Simulation summary

When the (010) surface of Fe3Ni2Pd (Cmmm) (ending in FePd over FeNi) is calculated with r2SCAN, the work function is 4.6 eV.
We ran r²SCAN+rVV10 on the V4InGaC2 (11-20) surface (P-6m2, No. 187) (4.4 Å thick film) and found that its work function is 4.3 eV.
When As substituting for S (next to 1 Re and 2 W) in a sheet of TaWReS6 (1 in 30) is calculated with rev-vdW-DF2, the work function is 5.8 eV.
When the Ta2Co6B (311) surface (Fm-3m, No. 225) is calculated with r2SCAN, the work function is 4.5 eV.
We ran r2SCAN on a (10-11)-oriented surface of nowackiite (Cu6Zn3As4S12) (terminated by Zn (out of ZnS) over S (out of AsS) and Cu) and found that its work function is 4.9 eV.
We ran HSE06 on the BaMgAg (100) surface (P4/nmm, No. 129) (11.7 Å thick film) and found that its work function is 2.8 eV.
We ran r2SCAN on the Hf3InB (110) surface (Pm-3m, No. 221) (terminated by HfInB over 2 Hf) and found that its work function is 4.3 eV.
We ran r2SCAN on the τ7-Fe2Al3Si3 (010) surface (terminated by Al over Fe4Al4Si6) and found that its work function is 4.5 eV.
When the TaIr5 (100) surface (Cmmm, No. 65) (5.8 Å thick film) is calculated with HSE12s, the work function is 5.1 eV.
We ran r²SCAN+D3(BJ) on the (10-11) surface of Ag4In (R-3m) (10.3 Å film) and found that its work function is 4.0 eV.
When the NbRh2 (001) surface (Cmmm, No. 65) (terminated by Nb2Rh over 3 Rh) is calculated with r2SCAN, the work function is 4.6 eV.
We ran HSE06 on the (11-20) surface of ZrPdAg (P63/mmc) (9.4 Å film) and found that its work function is 4.0 eV.
When the BaCaAu2In2 (10-10) surface (P-3m1, No. 164) (terminated by AuIn over AuIn) is calculated with r2SCAN, the work function is 4.0 eV.
When the NbW4 (111) surface (C2/m, No. 12) is calculated with r2SCAN, the work function is 4.7 eV.
We ran r2SCAN on the (210) surface of MnCoGe (Pnma) and found that its work function is 4.6 eV.
When the ThCu2Sn (20-23) surface (P63/mmc, No. 194) is calculated with r2SCAN, the work function is 3.9 eV.
When the Ag3BiTe4 (001) surface (C2/m, No. 12) (terminated by Te over AgBi) is calculated with r²SCAN+rVV10, the work function is 4.8 eV.
When the Sc2Pd2Sn (0001) surface (R-3m, No. 166) (9.8 Å thick film) is calculated with PBEsol, the work function is 3.0 eV.
We ran r2SCAN on the YAlSi (001) surface (Cmcm, No. 63) (terminated by Al over YSi) and found that its work function is 4.3 eV.
When the LaCrGe3 (0001) surface (P63/mmc, No. 194) (terminated by Cr over LaGe3 and Cr) is calculated with r2SCAN, the work function is 3.9 eV.
When the Y4Se2S (0001) surface (R-3m, No. 166) (terminated by Y over Se) is calculated with r²SCAN+rVV10, the work function is 3.5 eV.
When the (001) surface of Ti4BN2 (Cmcm) is calculated with r2SCAN, the work function is 3.9 eV.
We ran HSE06 on the Hf2PdH2 (101) surface (I4/mmm, No. 139) (12.2 Å thick film) and found that its work function is 3.7 eV.
When the Zr2Pd3Cu (100) surface (P4mm, No. 99) (terminated by half a plane of ZrPd2 over ZrPdCu) is calculated with r2SCAN, the work function is 4.2 eV.
When the Sc6MoAs2 (10-10) surface (P-62m, No. 189) (6.3 Å thick film) is calculated with r²SCAN+SOC, the work function is 3.0 eV.
We ran r2SCAN on the C15 HfCo2 (100) surface (terminated by Hf over 2 Co) and found that its work function is 3.4 eV.
We ran r²SCAN+rVV10 on the Sc5O7 (101) surface (C2/m, No. 12) and found that its work function is 2.8 eV.
When the YMnRuGe2 (001) surface (I-4m2, No. 119) (terminated by Ge over MnRu) is calculated with r2SCAN, the work function is 4.8 eV.
We ran r2SCAN on the ThCr2Si2-type LaNi2As2 (103) surface (non-spin-polarized) and found that its work function is 3.7 eV.
When the (501) surface of Nb4Ni4Si7 (I4/mmm) (no spin) is calculated with r2SCAN, the work function is 4.5 eV.
We ran r2SCAN on the CsCl-type MgPd (110) surface (Pm-3m, No. 221) and found that its work function is 4.1 eV.
When the YIrSi3 (001) surface (I4mm, No. 107) (terminated by Ir over 2 Si) is calculated with r2SCAN, the work function is 4.6 eV.